Computed values

Zr₂Ag₂GaAl [P6̄m2] by SG4 -> cell volume V 107.9 Å³, number of formula units Z 1
MnCN₂ [F222] by r2SCAN -> conventional cell volume (Z = 4) 220.6 Å³, volume per atom 13.79 Å³
Ni3P-type Ta₃Ge by r2SCAN -> volume of the conventional unit cell (32 atoms) 552.9 Å³
LaSbSe [I4/mmm] by r2SCAN+rVV10 -> unit cell volume 335.2 Å³, number of formula units Z 4, volume per atom 27.93 Å³
AgGaSTe [Cc] by r2SCAN+D3(BJ)+SOC -> unit cell volume (16 atoms) 404.9 Å³
AmBO₃ [Pnma] by r2SCAN -> unit cell volume (20 atoms) 232.4 Å³
Pt₃NiGe₄ [Pm] by r2SCAN -> cell volume V (8 atoms) 125.5 Å³
CoPt₂Cu [P4/mmm] by PBEsol -> unit-cell volume (Z = 1) 52.39 Å³
TlInAs₂ [P4/mmm] by PBEsol -> volume of the conventional unit cell (Z = 1) 96.07 Å³
Bi2O3 [P42/n] by r2SCAN -> unit cell volume 341.0 Å³, number of atoms in the cell 20, volume per atom 17.05 Å³
Ag₃In₃SnSb [Pmm2] by PBEsol -> cell volume (8 atoms) 184.1 Å³
RbPb₂Br₅ [I4/mcm] by PBE -> volume of the unit cell 1127 Å³, number of atoms in the cell 32
thortveitite-type Y₂Si₂O₇ by LDA -> cell volume 277.4 Å³, number of formula units Z 2, volume per atom 12.61 Å³
BaHSCl [C2/m] by vdW-DF-cx -> cell volume V 434.1 Å³, number of formula units Z 4
Y₂CSe [R3̄m] by PBEsol -> cell volume V (hexagonal axes) 234.0 Å³, number of atoms in the cell 12
tetragonal TlInTe2 [I4/mcm] by r2SCAN+rVV10 -> unit cell volume (16 atoms) 524.6 Å³, volume per atom 32.79 Å³